First-principles data

TlCu2Se2 [I4/mmm] | r2SCAN+rVV10 | unit cell volume: 206.7 Å³ | number of atoms in the cell: 10
hexagonal Mg3In [#194] | r²SCAN | unit-cell volume (Z = 2): 177.8 Å³
W7Ag [C2/m] | GGA-PBEsol | conventional cell volume (16 atoms): 252.7 Å³
alpha-germanium telluride [#160] | r²SCAN | unit cell volume (hexagonal axes): 167.5 Å³ | number of atoms in the cell: 6
hexagonal Ti2Al [#194] | MEAM (force field) | cell volume (6 atoms): 103.7 Å³ | volume per atom: 17.28 Å³
tetragonal CuScS2 [#115] | GGA-PBEsol | unit cell volume (Z = 1): 81.28 Å³
rhombohedral Pt3Cu4Al [#160] | r2SCAN+D3(BJ) | unit cell volume (hexagonal axes, Z = 3): 318.5 Å³
monoclinic Sc2Mn2RuSn [#12] | r²SCAN | unit-cell volume (12 atoms): 208.7 Å³